Calculated properties

formula & symmetry & functional & remark & result \\
\hline
monoclinic niobium(IV) bromide (NbBr$_{4}$) & C2/m & r2SCAN with spin–orbit coupling & The undoped crystal's own electrons and holes change the coefficient by 10 μV/K or more up to 10¹⁸ per cm³ at 600 K and up to 10¹⁹ at 900 K, and the second set's often at heavier doping and lower temperature too. Those values, of which some even have their sign reversed, hang on the gap, and on giving electrons and holes the same relaxation time. r2SCAN usually makes a gap too narrow. HSE06 gives these bands a gap of 1.75 eV; The holes are so heavy that they may hop rather than move in bands, which the calculation assumes & intrinsic carrier concentration at 600 K 4.2e+16 cm^-3; intrinsic carrier concentration at 900 K 2e+18 cm^-3 \\
tetragonal Ca$_{4}$AsPO & I4mm & r2SCAN with spin–orbit coupling & - & intrinsic carrier concentration at 900 K 3.2e+15 cm^-3 \\
stannite Cu2ZnGeS4 & I-42m & HSE06 with spin–orbit coupling & - & intrinsic carrier concentration at 900 K 2e+15 cm^-3 \\
tetragonal AgCd$_{2}$InSe$_{4}$ & I-42m & r2SCAN with spin–orbit coupling & The undoped crystal's own electrons and holes change the coefficient by 10 μV/K or more up to 10¹⁹ per cm³ at 900 K, and the second set's often at heavier doping and lower temperature too. Those values hang on the gap, and on giving electrons and holes the same relaxation time. r2SCAN usually makes a gap too narrow. HSE06 gives these bands a gap of 1.13 eV & intrinsic carrier concentration at 600 K 2.6e+16 cm^-3; intrinsic carrier concentration at 900 K 4.5e+17 cm^-3 \\
tetragonal Cu$_{2}$MgSnTe$_{4}$ & I-4 & HSE06 with spin–orbit coupling & - & intrinsic carrier concentration at 300 K 2.8e+14 cm^-3; intrinsic carrier concentration at 600 K 1.7e+17 cm^-3; intrinsic carrier concentration at 900 K 2.1e+18 cm^-3 \\
pyrite-type OsS2 & Pa-3 & HSE06 with spin–orbit coupling & - & intrinsic carrier concentration at 600 K 1.6e+17 cm^-3; intrinsic carrier concentration at 900 K 2.7e+18 cm^-3 \\
SbSeS5 & P1 & r2SCAN with spin–orbit coupling & - & intrinsic carrier concentration at 900 K 7.8e+15 cm^-3 \\
monoclinic AuSb$_{2}$S$_{2}$ & P2$_{1}$/m & r2SCAN with spin–orbit coupling & The undoped crystal's own electrons and holes change the coefficient by 10 μV/K or more up to 10²¹ per cm³ at 300 K, up to 10²¹ at 600 K and up to 10²¹ at 900 K, and the second set's often at heavier doping and lower temperature too. Those values hang on the overlap, and on giving electrons and holes the same relaxation time. r2SCAN can close a real gap. HSE06 gives these bands no gap & intrinsic carrier concentration at 300 K 3.4e+21 cm^-3; intrinsic carrier concentration at 600 K 3.4e+21 cm^-3; intrinsic carrier concentration at 900 K 3.4e+21 cm^-3 \\
antiperovskite Mg$_{3}$BiN & - & r2SCAN with spin–orbit coupling & The undoped crystal's own electrons and holes change the coefficient by 10 μV/K or more up to 10¹⁸ per cm³ at 900 K, and the second set's often at heavier doping and lower temperature too. Those values hang on the gap, and on giving electrons and holes the same relaxation time. r2SCAN usually makes a gap too narrow. HSE06 gives these bands a gap of 0.80 eV & intrinsic carrier concentration at 600 K 2.6e+16 cm^-3; intrinsic carrier concentration at 900 K 5.2e+17 cm^-3 \\
monoclinic AsSeI & P2$_{1}$/c & r2SCAN with spin–orbit coupling & - & intrinsic carrier concentration at 900 K 2.3e+16 cm^-3 \\
tetragonal holmium tetraboride (HoB$_{4}$) & P4/mbm & r2SCAN with spin–orbit coupling & The undoped crystal's own electrons and holes change the coefficient by 10 μV/K or more up to 10²¹ per cm³ at 300 K, up to 10²¹ at 600 K and up to 10²¹ at 900 K, and the second set's often at heavier doping and lower temperature too. Those values hang on the overlap, and on giving electrons and holes the same relaxation time. r2SCAN can close a real gap & intrinsic carrier concentration at 300 K 8.6e+20 cm^-3; intrinsic carrier concentration at 600 K 9.1e+20 cm^-3; intrinsic carrier concentration at 900 K 9.9e+20 cm^-3 \\
monoclinic As$_{2}$TeSe$_{2}$ & C2/m & HSE06 with spin–orbit coupling & - & intrinsic carrier concentration at 600 K 8e+15 cm^-3; intrinsic carrier concentration at 900 K 3.4e+17 cm^-3 \\
chalcopyrite zinc silicon diarsenide & - & HSE06 with spin–orbit coupling & - & intrinsic carrier concentration at 900 K 1.4e+15 cm^-3 \\